First-principles data

- MgTe (Pm-3n): an optimally tuned hybrid (PBE-based, with a spin-orbit correction) theoretical excess of the least direct gap over the band gap, by the optimally tuned hybrid 0.00 eV